Computed values

According to HSE06+D3, Mo3S3SeTe2 in Cm has a volume of the unit cell (Z = 2) of 369.8 Å³.

At the HSE06 level, La3NbO7 in Cmcm shows a unit cell volume (Z = 4) of 655.6 Å³.

According to MS-B86bl, Li5AuCu4 in Cmmm has a unit cell volume (Z = 2) of 268.2 Å³.

According to r2SCAN, Sc3CuCd3Si2 in P-62m has a cell volume V of 167.8 Å³ and a number of formula units Z of 1.